Simulation summary

PBEsol run on WC-type molybdenum mononitride (MoN) (P-6m2) finished: S(298.15 K) = 37.32 J/(mol K)
r2SCAN run on Hf6Ru5Ir (Immm) finished: distance to the convex hull = 16 meV atom⁻¹, cohesive energy per atom = 7.28 eV/atom, density of states at the Fermi level = 0.36 per eV per atom, γ_bare = 10.2 mJ/(mol K²), D_calc = 14.47 g/cm^3, ΔHf (incl. SOC) = -0.890 eV/atom
r2SCAN run on NbCoSi (Pnma) finished: distance to the convex hull = 0.0 meV atom⁻¹, cohesive energy per atom = 5.97 eV/atom, density of states at the Fermi level = 0.25 per eV per atom, γ_bare = 1.77 mJ/(mol K²), D_calc = 7.55 g/cm^3
PBEsol+DMFT run on CrCo8 (I4/mmm), +1.6% uniaxial strain along [100] finished: γ = 72.432 mJ/(mol K²)